Computed values

triclinic LaB2O4Cl [P-1]
functional: r2SCAN
average phonon frequency of the La atoms: 124 cm-1
average phonon frequency of the B atoms: 907 cm-1
average phonon frequency of the O atoms: 531 cm-1
average phonon frequency of the Cl atoms: 154 cm-1